Calculated properties

TiMnCoPt (#216) | DFT (r2SCAN) | reflectance trough wavelength: 420 nm | reflectivity at the dip wavelength: 54 %
Fm-3m Ag(111) on R-3m SnSb2Te4(0001) | r2SCAN+rVV10 with HSE06 band edges (remark: this method failed a lab check: a barrier's change between two metals on one substrate) | n-type barrier height: -0.316 eV | p-type barrier height: 0.534 eV
Fm-3m RbF(100) on P-62m SrP(10-10) | r2SCAN+rVV10 with HSE06 band edges | hole barrier from RbF into SrP: -6.59 eV | electron barrier from SrP into RbF: 0.0119 eV
BaAuSeF (#67), (110)-oriented surface, terminated by a half layer of Au over BaSeF, from the bulk band edges | DFT (r2SCAN) | E_vac − E_CBM: 2.23 eV
CuAlTeS (#9), (010)-oriented surface, terminated by Al over TeS, from the bulk band edges | hybrid DFT (HSE06) | E_vac − E_CBM: 3.22 eV
α-Ge₃N₄, (112̄0)-plane biaxial strain: +3.6%, cell clamped out of plane | HSEsol | calculated energy gap: 3.02 eV
SrLu2S4 (Pnma) | DFT (r2SCAN) | electron effective mass: 0.48 m0
polar orthorhombic HfO₂ (#29), (Al(Hf) + Si(Hf)) complex | hybrid DFT (HSE06) (remark: the host may rearrange around Al_Hf–Si_Hf(+1); the host may rearrange around Al_Hf–Si_Hf(+2)) | (+/2+) level relative to the valence band maximum: 0.63 eV | (+/2+) level's depth below the conduction band minimum: 5.46 eV
Y₄PtIn (#216) | DFT (r2SCAN) | Re ε_r at 633 nm wavelength: 4.1 | Im(ε) at 633 nm: 17
Ba₂LaSnS₅ (#36) | r2SCAN + SOC (remark: The undoped crystal's own electrons and holes change the coefficient by 10 μV/K or more up to 10²¹ per cm³ at 300 K, up to 10²¹ at 600 K and up to 10²¹ at 900 K, and the second set's often at heavier doping and lower temperature too. Those values, of which some even have their sign reversed, hang on the overlap, and on giving electrons and holes the same relaxation time. r2SCAN can close a real gap. HSE06 gives these bands no gap) | S_undoped(300 K): 2 μV/K | S_undoped(600 K): 4 μV/K | S_undoped(900 K): 6 μV/K
Nb₃Se₄ (#176) | DFT (r2SCAN) | Nb 4d projected DOS at the Fermi level (states/eV per Nb atom): 0.81 | Se 4p projected DOS at the Fermi level (states/eV per Se atom): 0.17
Tl₂HgSiSe₄ (#121) | r2SCAN and r2SCAN+rVV10 (remark: signs depend on the cell's orientation) | ionic contribution to the electro-optic coefficient r41: -4.28 pm/V | ionic contribution to the electro-optic coefficient r63: -2.40 pm/V
Ca3Pt4Ge4 (Immm) | DFT (r2SCAN) | absorption cross section per unit volume of a small sphere in water from 400 to 700 nm: 16 μm²/μm³ | absorption cross section per unit volume of a small sphere in water from 700 to 1350 nm: 7.4 μm²/μm³
NiAu₂Sb₆ (#162), neutral point defect Xeᵢ, 27 atoms/cell | r2SCAN+SOC | density of electronic states g(E) within roughly 0.4 eV on either side of the Fermi level: 0.418 states/eV per atom
La₃Cu₂Zn₂Si₄ (#71) | DFT (r2SCAN) | reflectance at 450 nm: 50 % | reflectance at 550 nm: 51 % | reflectance at 633 nm: 48 % | reflectance at 650 nm: 48 %
UCoAl (#189), under biaxial strain of +1.5% in the (0001) plane | DFT (PBEsol) | spin polarisation near the Fermi level: 52.52 % | half-trace of the in-plane stress tensor (compression negative): 2.360 GPa